First-principles data

Calculations on CoPt2Al4 [No. 12] with DFT (r2SCAN) yield a unit cell volume (14 atoms) of 203.9 Å³ and a volume per atom of 14.56 Å³.
With DFT-PBEsol, we obtain for EuNi4Sb2 [No. 140] a unit cell volume of 450.7 Å³, a number of formula units Z of 4 and a volume per atom of 16.10 Å³.
Calculations on PrCu2Ga3 [No. 191] with DFT (r2SCAN) yield a unit cell volume (Z = 1) of 101.6 Å³.
With GAM, we obtain for Cr3Ir [Pm-3n] a unit cell volume (Z = 2) of 98.77 Å³ and a volume per atom of 12.35 Å³.
Calculations on CsCu3Te2 [No. 12] with DFT (r2SCAN) yield a unit cell volume of 618.7 Å³ and a number of atoms in the cell of 24.
With DFT (r2SCAN), we obtain for Ti3Co4Al5 [No. 6] a unit cell volume (Z = 1) of 160.0 Å³ and a volume per atom of 13.33 Å³.
With DFT (r2SCAN), we obtain for eta-Ta2N3 a unit cell volume (Z = 4) of 199.0 Å³.
With rigid-ion Morse (force field), we obtain for LiMgFeO3 [No. 44] a unit cell volume (Z = 2) of 105.5 Å³.
With MACE-MPA-0 (machine-learned potential), we obtain for TaNbN [No. 164] a unit cell volume of 80.19 Å³ and a number of atoms in the cell of 6.
With DFT (LDA), we obtain for ZrVSe4 [No. 10] a unit cell volume of 125.3 Å³ and a number of atoms in the cell of 6.
Calculations on Cs2TlNiO3 [No. 2] with r2SCAN+U yield a unit cell volume (Z = 2) of 328.4 Å³.
Calculations on RbCrF5 [No. 26] with r2SCAN+U yield a unit cell volume of 430.4 Å³, a number of atoms in the cell of 28 and a volume per atom of 15.37 Å³.
With PET-OMAD-S (machine-learned potential), we obtain for Pt2AgCu [No. 99] a unit cell volume of 57.84 Å³, a number of formula units Z of 1 and a volume per atom of 14.46 Å³.
With DFT (r2SCAN), we obtain for Cu2AuZn3 [No. 65] a unit cell volume (12 atoms) of 163.0 Å³.
Calculations on Cs4AuI3 [No. 229] with r2SCAN+rVV10 yield a unit cell volume (Z = 2) of 717.9 Å³.
Calculations on ScCrF5 [No. 2] with r2SCAN+U yield a unit cell volume (14 atoms) of 209.6 Å³.